Calculated properties

BeBi$_7$CuPd$_{15}$ (No. 1) / DFT (r2SCAN) / volume of the conventional unit cell (24 atoms) 432.5 Å³
AgMgZn (No. 107) / DFT-LDA / volume of the conventional unit cell (6 atoms) 95.08 Å³ / volume per atom 15.85 Å³
K$_2$Rb$_2$SSe (No. 31) / DFT (r2SCAN) / volume of the conventional unit cell (12 atoms) 411.6 Å³
YCo3Ga2 (Cmmm) / DFT (r2SCAN) / volume of the conventional unit cell 181.2 Å³ / number of formula units Z 2
Al$_5$Cu$_4$Ni (No. 123) / vdW-DF-C09 / volume of the conventional unit cell (Z = 1) 128.3 Å³
S$_7$Sn$_4$Te (No. 156) / HSE06+D3 / volume of the conventional unit cell 298.5 Å³ / number of formula units Z 1
BaCoNiSb$_2$ (No. 119) / hybrid DFT (HSE06) (remark: doubtful: it relaxed to a cell whose proportions differ from the given one's by over 8%) / volume of the conventional unit cell (10 atoms) 231.5 Å³
BaBr$_6$GeRb$_2$ (No. 14) / r²SCAN+rVV10 / volume of the conventional unit cell (20 atoms) 730.6 Å³ / volume per atom 36.53 Å³
CaZn$_4$ (No. 139) / DFT (r2SCAN) / volume of the conventional unit cell (10 atoms) 185.0 Å³
Ruddlesden–Popper NaNdO$_4$Ti (No. 129) / hybrid DFT (HSE06) / volume of the conventional unit cell (Z = 2) 179.8 Å³
MoCo2 (Immm) / DFT (r2SCAN) (remark: doubtful) / volume of the conventional unit cell (6 atoms) 73.76 Å³
O$_4$TiW (No. 65) / DFT (PBE) / volume of the conventional unit cell 133.1 Å³ / number of atoms in the cell 12
PtS$_4$V (No. 12) / r²SCAN+rVV10 / volume of the conventional unit cell (24 atoms) 441.0 Å³
O$_3$Sb$_2$ (No. 217) / DFT (PBE) / volume of the conventional unit cell (Z = 4) 635.6 Å³ / volume per atom 31.78 Å³
AgSb3O6 (P2/m) / hybrid DFT (HSE06) / volume of the conventional unit cell (Z = 1) 156.5 Å³
Al$_5$Ga$_2$In$_5$S$_{17}$Te (No. 1) / hybrid DFT (HSE06) / volume of the conventional unit cell 725.7 Å³ / number of atoms in the cell 30
Cr2NF (R-3m) / DFT (PBEsol) (remark: doubtful) / volume of the conventional unit cell (hexagonal axes, 12 atoms) 122.3 Å³
Br$_3$Cl$_3$Cs$_2$Sn$_2$ (No. 8) / DFT-LDA / volume of the conventional unit cell 682.2 Å³ / number of formula units Z 2
Ag2GaBSe4 (I-4) / DFT (r2SCAN) / volume of the conventional unit cell 351.4 Å³ / number of formula units Z 2
MgMnO$_6$Te (No. 149) / DFT (PBEsol) (remark: not the ground state) / volume of the conventional unit cell (9 atoms) 97.06 Å³
CGePbSn (No. 25) / DFT (PBE) / volume of the conventional unit cell (4 atoms) 96.80 Å³ / volume per atom 24.20 Å³
Cr2Se3 (R-3c) / DFT (PBEsol) / volume of the conventional unit cell (hexagonal axes) 572.6 Å³ / number of atoms in the cell 30
AlRu$_2$Sc$_3$ (No. 123) / hybrid DFT (HSE06) / volume of the conventional unit cell (Z = 1) 104.1 Å³
Sc8AlInBi2N4 (Imm2) / PET-OMAD-S (machine-learned potential) / volume of the conventional unit cell 535.9 Å³ / number of formula units Z 2
N$_3$Sr$_3$V (No. 63) / r²SCAN+rVV10 / volume of the conventional unit cell (Z = 4) 516.9 Å³
CrGa$_2$ (No. 191) / DFT (PBE) / volume of the conventional unit cell 46.32 Å³ / number of formula units Z 1
AlGa$_2$P$_3$ (No. 21) / GFN1-xTB (tight binding) / volume of the conventional unit cell 530.6 Å³ / number of formula units Z 4 / volume per atom 22.11 Å³
O$_4$RuTi (No. 60) / r²SCAN+U / volume of the conventional unit cell (Z = 4) 251.0 Å³
LaO$_2$TeTm (No. 107) / DFT (r2SCAN) / volume of the conventional unit cell (Z = 2) 202.7 Å³
MoN$_2$Zr (No. 187) / MACE-MPA-0 (machine-learned potential) (remark: doubtful: it relaxed to a cell whose proportions differ from the given one's by over 8%) / volume of the conventional unit cell (Z = 1) 44.69 Å³
S$_2$TlV (No. 38) / DFT (r2SCAN) / volume of the conventional unit cell (8 atoms) 158.6 Å³
FeNb$_6$Pd (No. 139) / DFT (r2SCAN) / volume of the conventional unit cell 271.2 Å³ / number of formula units Z 2 / volume per atom 16.95 Å³